Computed values

With PBEsol+DMFT, we obtain for hexagonal Hf2ZrCr3N6 (space group P-62m, no. 189) a Sommerfeld coefficient γ of 22.07 mJ/(mol K²). With r2SCAN meta-GGA, we obtain for RuAgP (space group P4/nmm) a hull distance of 64 meV/atom, an E_coh of 4.54 eV/atom, a D(EF) of 0.17 per eV per atom, a bare Sommerfeld coefficient of 1.20 mJ/(mol K²) and a density of 8.48 g cm⁻³. Calculations on Sr3IrSb3 (space group C2/m) with r²SCAN+rVV10 yield a hull distance of 106 meV/atom, an E_coh of 4.03 eV/atom, a D(EF) of 0.46 per eV per atom, a bare Sommerfeld coefficient of 7.56 mJ/(mol K²), a density of 6.46 g cm⁻³ and an E_form (SOC) of -0.913 eV/atom. With r2SCAN meta-GGA, we obtain for tetragonal SrCu2Ga2 (space group I4/mmm, no. 139) a hull distance of 87 meV/atom, an E_coh of 3.33 eV/atom, a D(EF) of 0.44 per eV per atom, a bare Sommerfeld coefficient of 5.20 mJ/(mol K²) and a density of 6.25 g cm⁻³. With r2SCAN meta-GGA, we obtain for tetragonal TiVIn2 (space group P4/mmm, no. 123) a hull distance of 54 meV/atom, an E_coh of 3.68 eV/atom, a D(EF) of 0.61 per eV per atom, a bare Sommerfeld coefficient of 5.76 mJ/(mol K²) and a density of 7.24 g cm⁻³. With r2SCAN meta-GGA, we obtain for orthorhombic La2Pt9Ga16 (space group Immm, no. 71) a hull distance of 10 meV/atom, an E_coh of 4.65 eV/atom, a D(EF) of 0.31 per eV per atom, a bare Sommerfeld coefficient of 20.0 mJ/(mol K²), a density of 11.2 g cm⁻³ and an E_form (SOC) of -0.770 eV/atom. Calculations on tetragonal Ta3Mo2Fe (space group P4/mmm, no. 123) with PBEsol+DMFT yield a Sommerfeld coefficient γ of 16.668 mJ/(mol K²). With r2SCAN meta-GGA, we obtain for tetragonal LaNbPO (space group P4/nmm, no. 129) a hull distance of 65 meV/atom, an E_coh of 6.34 eV/atom, a D(EF) of 0.47 per eV per atom, a bare Sommerfeld coefficient of 4.40 mJ/(mol K²) and a density of 6.11 g cm⁻³. Calculations on Li2MnSnS4 (space group Pc) with r2SCAN meta-GGA yield an isochoric heat capacity CV at T = 50 K of 44.0 J/(mol K), an isochoric heat capacity CV at T = 100 K of 93.6 J/(mol K), an isochoric heat capacity CV at T = 200 K of 154.4 J/(mol K), an isochoric heat capacity CV at T = 298 K of 176.0 J/(mol K), an isochoric heat capacity CV at T = 600 K of 193.6 J/(mol K) and an isochoric heat capacity CV at T = 1000 K of 197.6 J/(mol K). Calculations on cubic Ti2MoPt (space group Fm-3m, no. 225) with r2SCAN meta-GGA yield a hull distance of 0.0 meV/atom, an E_coh of 5.87 eV/atom, a D(EF) of 0.35 per eV per atom, a bare Sommerfeld coefficient of 3.32 mJ/(mol K²), a density of 10.48 g cm⁻³ and an E_form (SOC) of -0.704 eV/atom. Calculations on hexagonal YMgCo (space group P-62m, no. 189) with r2SCAN meta-GGA yield a hull distance of 129 meV/atom, an E_coh of 3.51 eV/atom, a D(EF) of 0.66 per eV per atom, a bare Sommerfeld coefficient of 4.65 mJ/(mol K²) and a density of 4.63 g cm⁻³. With r2SCAN meta-GGA, we obtain for rhombohedral BaAg3F12 (space group R-3c, no. 167) a hull distance of 54 meV/atom, an E_coh of 2.98 eV/atom, a D(EF) of 0.60 per eV per atom, a bare Sommerfeld coefficient of 22.6 mJ/(mol K²) and a density of 4.94 g cm⁻³.